First-principles data

At the PBEsol level, tetragonal W3Mo3Ru2 in P-4m2 shows a unit cell volume of 120.6 Å³ and a number of formula units Z of 1.
At the r2SCAN level, rhombohedral Ca3Cu2Al7 in R-3m shows a conventional cell volume (hexagonal axes) of 685.8 Å³ and a number of atoms in the cell of 36.
According to r2SCAN, hexagonal MgHf2Cu6 in P6/mmm has a unit cell volume of 132.7 Å³ and a number of atoms in the cell of 9.
According to r2SCAN+U, triclinic Co2Mn3O9 in P-1 has a cell volume of 255.1 Å³, a number of atoms in the cell of 28 and a volume per atom of 9.110 Å³.
According to PBEsol, monoclinic Nb16V15TeO80 in Cm has a unit cell volume of 3689 Å³ and a number of formula units Z of 2.
At the PET-OMAD-S (machine-learned potential) level, orthorhombic PtAgPb in Imma (remark: doubtful: it relaxed to a cell whose proportions differ from the given one's by over 8%) shows a unit cell volume (12 atoms) of 236.7 Å³.
According to optB88-vdW, rock-salt SrSe has a cell volume (Z = 4) of 247.2 Å³.
According to PET-OMAD-S (machine-learned potential), hexagonal La2GaAl2Ge in P-6m2 has a unit cell volume (6 atoms) of 139.3 Å³.